Computed values

compound, space group, case, method, isomer shift against Ir metal (Ir) [mm/s]
Al4Pd3IrLa2, P-4m2, iridium-193 Mössbauer spectra, DFT (r2SCAN), 0.78